Calculated properties

| formula | space group | method | result | observed |
|---|---|---|---|---|
| MgTiCoPt | F-43m | r²SCAN | hull distance 37 meV atom⁻¹; cohesive energy (E_coh) 4.82 eV/atom; D(EF) 0.33 per eV per atom; bare linear specific-heat coefficient γb 3.12 mJ/(mol K²); density 9.30 g cm⁻³; formation energy with SOC -0.618 eV/atom | - |
| Ca2MgAg3Al4 | P-4m2 | r²SCAN | hull distance 93 meV atom⁻¹; cohesive energy (E_coh) 3.10 eV/atom; D(EF) 0.48 per eV per atom; bare linear specific-heat coefficient γb 11.2 mJ/(mol K²); density 4.20 g cm⁻³ | - |
| Y2AuIn3 | Pmm2 | r²SCAN | hull distance 61 meV atom⁻¹; cohesive energy (E_coh) 3.81 eV/atom; D(EF) 0.52 per eV per atom; bare linear specific-heat coefficient γb 7.32 mJ/(mol K²); density 8.22 g cm⁻³; formation energy with SOC -0.679 eV/atom | - |
| Ag4BiF8 | R-3m | r²SCAN | hull distance 138 meV atom⁻¹; cohesive energy (E_coh) 3.11 eV/atom; D(EF) 0.44 per eV per atom; bare linear specific-heat coefficient γb 13.5 mJ/(mol K²); density 5.52 g cm⁻³; formation energy with SOC -1.470 eV/atom | - |
| Li3PaPu2S6 | C2/m | r²SCAN | hull distance 31 meV atom⁻¹; cohesive energy (E_coh) 4.79 eV/atom; D(EF) 0.51 per eV per atom; bare linear specific-heat coefficient γb 14.4 mJ/(mol K²); density 6.00 g cm⁻³; formation energy with SOC -1.833 eV/atom | - |
| SrEuTe2 | R-3m | r²SCAN+rVV10 | hull distance 6 meV atom⁻¹; cohesive energy (E_coh) 4.34 eV/atom; D(EF) 0.10 per eV per atom; bare linear specific-heat coefficient γb 0.92 mJ/(mol K²); density 5.73 g cm⁻³; formation energy with SOC -1.990 eV/atom | - |
| LaZnSn | P-6m2 | r²SCAN | hull distance 45 meV atom⁻¹; cohesive energy (E_coh) 3.61 eV/atom; D(EF) 0.56 per eV per atom; bare linear specific-heat coefficient γb 3.96 mJ/(mol K²); density 6.76 g cm⁻³; formation energy with SOC -0.727 eV/atom | - |
| LaFeSi2 | P21/m | r²SCAN | hull distance 12 meV atom⁻¹; cohesive energy (E_coh) 5.06 eV/atom; D(EF) 0.41 per eV per atom; bare linear specific-heat coefficient γb 3.84 mJ/(mol K²); density 5.64 g cm⁻³ | - |
| Sn5PSe4 | I4/mmm | r²SCAN+rVV10 | hull distance 68 meV atom⁻¹; cohesive energy (E_coh) 3.50 eV/atom; D(EF) 0.27 per eV per atom; bare linear specific-heat coefficient γb 6.3 mJ/(mol K²); density 6.09 g cm⁻³; formation energy with SOC -0.319 eV/atom | - |
| Sr2AgGa3Al4 | P-4m2 | r²SCAN | hull distance 21 meV atom⁻¹; cohesive energy (E_coh) 3.32 eV/atom; D(EF) 0.24 per eV per atom; bare linear specific-heat coefficient γb 5.7 mJ/(mol K²); density 4.70 g cm⁻³ | - |
| chromium sesquiselenide (Cr2Se3) | P-31c | r²SCAN | hull distance 0.0 meV atom⁻¹; cohesive energy (E_coh) 3.74 eV/atom; D(EF) 0.04 per eV per atom; bare linear specific-heat coefficient γb 0.45 mJ/(mol K²); density 5.53 g cm⁻³ | Cr2Se3 (M (monoclinic, I2/m), C2/m): density = 5.84 g/cm³ (X-ray density); Cr2Se3 (phase not stated): cohesive energy = 3.47 eV per atom (heats of formation) |
| Ru2TiIn | P4/mmm | r²SCAN | hull distance 41 meV atom⁻¹; cohesive energy (E_coh) 5.38 eV/atom; D(EF) 0.76 per eV per atom; bare linear specific-heat coefficient γb 7.20 mJ/(mol K²); density 9.82 g cm⁻³ | - |
| BiAlSe2 | C2/c | r²SCAN+rVV10 | hull distance 65 meV atom⁻¹; cohesive energy (E_coh) 3.61 eV/atom; D(EF) 0.11 per eV per atom; bare linear specific-heat coefficient γb 1.08 mJ/(mol K²); density 6.58 g cm⁻³; formation energy with SOC -0.669 eV/atom | - |
| Ta4Nb3Mn | P4/mmm | r²SCAN | hull distance 58 meV atom⁻¹; cohesive energy (E_coh) 6.77 eV/atom; D(EF) 1.04 per eV per atom; bare linear specific-heat coefficient γb 19.68 mJ/(mol K²); density 12.88 g cm⁻³; formation energy with SOC 0.014 eV/atom | - |
| Ag3CrBr2F6 | P-1 | r²SCAN+U | hull distance 24 meV atom⁻¹; D(EF) 0.28 per eV per atom; bare linear specific-heat coefficient γb 7.9 mJ/(mol K²); density 5.39 g cm⁻³ | - |
| Sc7Ga2Te2 | Imm2 | r²SCAN | hull distance 18 meV atom⁻¹; cohesive energy (E_coh) 4.29 eV/atom; D(EF) 0.58 per eV per atom; bare linear specific-heat coefficient γb 15.1 mJ/(mol K²); density 4.70 g cm⁻³; formation energy with SOC -0.793 eV/atom | - |